| compound | symmetry | theory | shortest Cu–Cu distance [angstrom] | nearest-neighbour Cu–Ge distance [angstrom] | nearest-neighbour Hf–Ge distance [angstrom] |
|---|---|---|---|---|---|
| Cu2HfGe | No. 63 | r2SCAN | 2.44 | 2.46 | 2.73 |